Task: estimate the r2SCAN+rVV10 result for Ba3PN (space group Pmc21, no. 26).
Answer: average Bader volume per Ba atom 29.3 Å³, average Bader volume per P atom 45.9 Å³ and average Bader volume per N atom 20.5 Å³

Task: estimate the HSE06 + SOC result for holes in Ca2HfS4 (space group Cmmm).
Answer: peak relaxation-time-normalized power factor at 300 K 11 ×10¹⁰ W/(m K² s), peak relaxation-time-normalized power factor at 600 K 31 ×10¹⁰ W/(m K² s) and peak relaxation-time-normalized power factor at 900 K 47 ×10¹⁰ W/(m K² s)

Q: What does r²SCAN give for Gd2OsB6 (space group Pbam, no. 55)?
A: The N_5d(E_F) of Gd in states/(eV·Gd atom) is 0.094, the N_4f(E_F) of Gd in states/(eV·Gd atom) is 0.009, the N_5d(E_F) of Os in states/(eV·Os atom) is 0.096 and the N_2p(E_F) of B in states/(eV·B atom) is 0.028.

Q: What does HSE06 give for NaAlBr4 (space group Pnma)?
A: The computed bandgap is 5.51 eV.

Q: What does HSE06 give for TlBi2NiO6 (space group R3, no. 146)?
A: The computed minimum direct band gap is 1.18 eV and the computed E_gap with SO coupling is 0.81 eV.

Q: What does r²SCAN give for FeAl (space group P21/m)?
A: The first-neighbor distance r(Fe–Fe) is 2.44 Å and the minimum Fe–Al interatomic distance is 2.46 Å.

Q: What does HSE06 give for the silicon self-interstitial (Si_i) in c-Si?
A: The spin magnetic moment in the +2 charge state is 0 Bohr magnetons, the spin magnetic moment in the 0 charge state is 0 Bohr magnetons and the spin magnetic moment in the -1 charge state is 1 Bohr magnetons.

Q: What does r²SCAN give for Y7Ir2Se2 (space group Imm2, no. 44)?
A: The Y 4d electron count per atom (filled states) is 2.0, the centre of gravity of the occupied Y 4d states with respect to the Fermi energy is -2.09 eV, the Ir 5d electron count per atom (filled states) is 8.1, the centre of gravity of the occupied Ir 5d states with respect to the Fermi energy is -2.71 eV, the Se 4p electron count per atom (filled states) is 4.7 and the centre of gravity of the occupied Se 4p states with respect to the Fermi energy is -4.55 eV.

Q: What does AM05 give for AlInV2O8 (space group C2/m)?
A: The direction-averaged hole mass m_h (harmonic mean) is 1.957 m_e and the excess enthalpy over a mechanical mixture of Cmcm InVO4 and Cmcm AlVO4 is -5.124 meV per atom.

Task: estimate the HSE06 result for MnZrO3 (space group R3c).
Answer: maximum absolute local magnetic moment on Mn (atomic-sphere integration) 4.18 Bohr magnetons

Task: estimate the r²SCAN result for V2Co2Ir (space group P4/mbm, no. 127).
Answer: density ρ 11.3 g/cm³

Task: estimate the SevenNet-l3i5 (machine-learned potential) result for ordered Pt5Al0.5Ga0.5As (space group I4/mmm, no. 139).
Answer: cell volume per atom 16.1 Å³/atom

Task: estimate the r2SCAN+rVV10 result for MnGeSe3 (space group R-3).
Answer: Mn 3d electron count per atom (filled states) 5.3, centre of gravity of the occupied Mn 3d states with respect to the Fermi energy -3.46 eV, Ge 4s electron count per atom (filled states) 1.3, centre of gravity of the occupied Ge 4s states with respect to the Fermi energy -9.77 eV, Ge 4p electron count per atom (filled states) 2.4 and Se 4p electron count per atom (filled states) 4.5

Q: What does r²SCAN give for Sr2Ag3Ge (space group Pmm2, no. 25)?
A: The Ag 4d electron count per atom (filled states) is 9.9, the centre of gravity of the occupied Ag 4d states with respect to the Fermi energy is -4.95 eV, the Ge 4s electron count per atom (filled states) is 1.7, the centre of gravity of the occupied Ge 4s states with respect to the Fermi energy is -8.30 eV, the Ge 4p electron count per atom (filled states) is 3.7 and the centre of gravity of the occupied Ge 4p states with respect to the Fermi energy is -1.94 eV.

Q: What does PBEsol give for SrBaSi (space group P42/mmc, no. 131)?
A: The lowest zone-center optical phonon frequency (negative if imaginary) is 33.17 cm-1.

Q: What does r2SCAN + SOC give for conduction electrons in LaGaOS2 (space group Pbcm, no. 57)?
A: The Seebeck coefficient at 300 K and a carrier concentration of 1e+18 cm⁻³ is -482 uV/K, the Seebeck coefficient at 300 K and a carrier concentration of 1e+19 cm⁻³ is -287 uV/K and the Seebeck coefficient at 300 K and a carrier concentration of 1e+20 cm⁻³ is -116 uV/K.

Task: estimate the r²SCAN result for Ta5VMo6 (space group Immm, no. 71).
Answer: bare conduction-electron plasma energy E_p 7.50 eV, smallest eigenvalue of the unscreened plasma frequency tensor 7.08 eV, energy of the lowest plasmon mode 14.96 eV, localized surface plasmon resonance quality factor −ε_1/ε_2 at 633 nm 0.12, fraction of incident sunlight absorbed by an opaque specimen 33 % and fraction of daylight transmitted by a 10-nm-thick film 22 %

Task: estimate the PBE0 result for the molybdenum–zirconium complex (MoIn–ZrIn) in cubic In2O3.
Answer: (4+/3+) CTL above the VBM 1.69 eV and (3+/2+) CTL above the VBM 2.36 eV

Task: estimate the HSE06 + SOC result for BaCaSi (space group Pnma, no. 62).
Answer: S (undoped, τ ∝ 1/DOS, 600 K) -563 uV/K and S (undoped, τ ∝ 1/DOS, 900 K) -374 uV/K

Task: estimate the r2SCAN+rVV10 result for C6H4CuN6O2 (space group P21/m, no. 11).
Answer: mean onsite force constant of the copper atoms 209 N/m, mean onsite force constant of the carbon atoms 836 N/m, mean onsite force constant of the oxygen atoms 413 N/m, mean onsite force constant of the nitrogen atoms 610 N/m and mean onsite force constant of the hydrogen atoms 236 N/m

Q: What does r2SCAN+rVV10 give for a film of R-3m Sb(01-15) on Pa-3 RuS2(100) (remark: this method failed a lab check: work of separation)?
A: The W_sep is 0.70 J/m².

Task: estimate the r2SCAN+rVV10 result for a (001)-oriented surface of InAsTe (space group Pnma, no. 62).
Answer: surface ionisation energy 5.26 eV

Task: estimate the r²SCAN result for TaBeB (space group P-6m2, no. 187).
Answer: density ρ 11.26 g/cm³, energy above the convex hull of competing phases -82 meV per atom, cohesive energy (E_coh) 6.71 eV per atom and D(E_F) 0.06 per eV per atom

Q: What does r²SCAN give for Y2Pd9Sb3 (space group C2/c, no. 15)?
A: The maximum ρλ over the transport axes is 38.1 ×10⁻¹⁶ Ω m².

Task: estimate the HSE06 result for Sr2Ni2Ge (space group R-3m, no. 166).
Answer: computed bandgap 0.00 eV

Task: estimate the HSE06 result for Si on Ga's site next to interstitial H in zinc-blende GaAs (space group F-43m).
Answer: metastable (2+/+) CTL above the VBM 0.67 eV and metastable (2+/+) CTL below the CBM 0.67 eV

Q: What does r²SCAN give for ordered Ba1.5Sr0.5GeO4 (space group P-3m1, no. 164)?
A: The bulk elastic modulus is 74 GPa.

Task: estimate the r²SCAN result for YIr2 on AlSb(110).
Answer: interface energy per unit area 0.64 J/m²

Q: What does r²SCAN give for Ba6(Te2O6)(TeO3)2Cl4 (space group C2/m, no. 12)?
A: The energy above hull (E_hull) is 0.0 meV per atom, the cohesive energy (E_coh) is 4.65 eV per atom, the density ρ is 4.95 g/cm³ and the DFT+SOC formation energy is -2.313 eV per atom.

Q: What does HSE06 give for Rb3Sr2UO6 (space group C2/m, no. 12)?
A: The maximum absolute local magnetic moment on U (atomic-sphere integration) is 0.90 Bohr magnetons.

Q: What does r²SCAN give for Y3CuAl3Sn2 (space group P-62m, no. 189)?
A: The bare conduction-electron plasma energy E_p is 3.63 eV, the smallest eigenvalue of the unscreened plasma frequency tensor is 3.26 eV, the energy of the lowest plasmon mode is 14.13 eV, the fraction of incident sunlight absorbed by an opaque specimen is 45 %, the fraction of daylight transmitted by a 10-nm-thick film is 19 % and the energy width ΔE of the hyperbolic window is 0.00 eV.

Task: estimate the HSE06 + SOC result for hole transport in Ba3Mg2Cu2P4 (space group P-3m1, no. 164).
Answer: Seebeck coefficient at 300 K and a carrier concentration of 1e+18 cm⁻³ 463 uV/K, Seebeck coefficient at 300 K and a carrier concentration of 1e+19 cm⁻³ 268 uV/K, Seebeck coefficient at 300 K and a carrier concentration of 1e+20 cm⁻³ 88 uV/K and Seebeck coefficient at 300 K and a carrier concentration of 1e+21 cm⁻³ 26 uV/K